{"compound": "hexagonal Li₃P", "space_group": "No. 194", "system": "calculated at 300 K", "method": "r²SCAN", "median free path (heat carriers) [nm]": 8.8, "median speed (heat carriers) [km/s]": 4.2, "median lifetime (heat carriers) [ps]": 1.8}
{"compound": "EuBi₂O₄Cl", "space_group": "No. 123", "system": "calculated at 600 K", "method": "r²SCAN", "median free path (heat carriers) [nm]": 11, "median speed (heat carriers) [km/s]": 2.2, "median lifetime (heat carriers) [ps]": 5.6}
{"compound": "CuCo₂(PO₄)₂", "space_group": "No. 2", "system": "calculated at 300 K", "method": "r2SCAN+U", "median free path (heat carriers) [nm]": 56, "median speed (heat carriers) [km/s]": 3.0, "median lifetime (heat carriers) [ps]": 14}
{"compound": "orthorhombic CuGeO3", "space_group": "Pmma", "system": "at 300 K", "method": "r2SCAN+rVV10", "median free path (heat carriers) [nm]": 17, "median speed (heat carriers) [km/s]": 2.8, "median lifetime (heat carriers) [ps]": 5.0}
{"compound": "Ba2GaAsO", "space_group": "P21/m", "system": "at 600 K", "method": "r2SCAN+rVV10", "median free path (heat carriers) [nm]": 5.8, "median speed (heat carriers) [km/s]": 1.8, "median lifetime (heat carriers) [ps]": 2.9}
{"compound": "RbLuSe₂", "space_group": "No. 166", "system": "calculated at 600 K", "method": "r2SCAN+rVV10", "median free path (heat carriers) [nm]": 9.3, "median speed (heat carriers) [km/s]": 1.7, "median lifetime (heat carriers) [ps]": 5.3}
{"compound": "Mg₃NiO₄", "space_group": "No. 65", "system": "calculated at 600 K", "method": "r2SCAN+U", "median free path (heat carriers) [nm]": 38, "median speed (heat carriers) [km/s]": 5.1, "median lifetime (heat carriers) [ps]": 6.2}
{"compound": "LuBi₂O₄I", "space_group": "No. 123", "system": "calculated at 300 K", "method": "r²SCAN", "median free path (heat carriers) [nm]": 15, "median speed (heat carriers) [km/s]": 1.9, "median lifetime (heat carriers) [ps]": 9.4}